| compound | symmetry | system | functional | remark | result |
|---|---|---|---|---|---|
| Ge2 Pd6 Sb1(10-10) slab | P-62m, #189 | 18.5 Å thick film | HSE03 | - | calculated band gap Eg 0.00 eV |
| Hg2 Mg1 S3 | Cmc21, #36 | - | r2SCAN+rVV10 and r2SCAN | signs depend on the cell's orientation | piezoelectric charge constant (d15) -27.7 pC/N; piezoelectric charge constant (d24) -24.9 pC/N; piezoelectric charge constant (d31) -7.3 pC/N; piezoelectric charge constant (d32) -8.3 pC/N; piezoelectric charge constant (d33) 13.8 pC/N |
| K4Re2OCl10 | I4/mmm | - | r2SCAN+rVV10 | - | ΔE_hull 16 meV/atom; cohesive energy (E_coh) 3.80 eV atom⁻¹; crystal density 3.51 g/cm³; energy of formation including the spin-orbit interaction -1.694 eV atom⁻¹ |
| MnTi4Te8 | R-3m | - | r2SCAN+rVV10 | - | nearest-neighbour Ti–Te distance 2.78 Å; nearest-neighbour Mn–Te distance 2.83 Å |
| V4Mo | R-3m | (0001) surface, 4.3 Å film | DFT-r2SCAN | - | surface energy σ 3.00 J/m² |
| Al1 As4 Ga2 In1 | P-42m, #111 | - | DD-r2SCANH | - | calculated Eg^dir 1.373 eV |
| Ga5 Mn1 Zr1 | P4/mmm, #123 | - | DFT-r2SCAN | - | modulus of elasticity in shear 52.2 GPa; elastic modulus 133 GPa; Poisson ratio 0.27; crystal density 7.06 g/cm³; bulk modulus B 95.7 GPa; A^U 0.51 |
| Ag2 Bi1 O3 | Pnn2, #34 | oxygen-site fluorine (FO), 4c position, (x, y, z) = (0.11, 0.71, 0.51), μi fixed by equilibrium with the crystal's decomposition products | r2SCAN with HSE06 band edges | further charges may be stable | formation energy (EF = Eg/2) 0.61 eV |